Simulation summary

According to r²SCAN+rVV10, HgNiSe₂ (I4/mcm) has a unit cell volume (Z = 4) of 347.0 Å³ and a volume per atom of 21.69 Å³.
According to r²SCAN+rVV10, Cs₂PtI₄Br₂ (I4/mmm) has a unit cell volume (18 atoms) of 687.1 Å³.
At the optB86b-vdW level, PbHgI₄ (Cm) shows a unit cell volume of 498.4 Å³ and a number of atoms in the cell of 12.
According to GGA-PBEsol, Nb₂TiN₃ (I4/mmm) has a unit cell volume (Z = 2) of 121.5 Å³ and a volume per atom of 10.13 Å³.
At the GGA-PBEsol level, Pt₃Pd₂Cu (P3̄m1) shows a unit cell volume (6 atoms) of 85.78 Å³.
According to GGA-PBE, NbRu (Cmmm) has a unit cell volume of 64.46 Å³ and a number of atoms in the cell of 4.
According to EAM (force field), L12 AuCu₃ (Pm3̄m) has a unit cell volume (4 atoms) of 52.11 Å³.
At the DFT-LDA level, SbNO (I2₁2₁2₁) (remark: doubtful: it relaxed to a cell whose proportions differ from the given one's by over 8%) shows a unit cell volume of 228.9 Å³, a number of atoms in the cell of 12 and a volume per atom of 19.08 Å³.
At the GGA-PBEsol level, Ca₃Ga₂Ge₂ (Immm) shows a unit cell volume (Z = 2) of 327.7 Å³.
At the SCAN level, B1 beryllium telluride shows a unit cell volume (Z = 4) of 152.0 Å³.
According to GGA-PBE, Hf₄C₂N (F222) has a unit cell volume of 390.6 Å³, a number of atoms in the cell of 28 and a volume per atom of 13.95 Å³.
At the GGA-PBEsol level, Al₃PAs₂ (Imm2) shows a unit cell volume (12 atoms) of 264.1 Å³.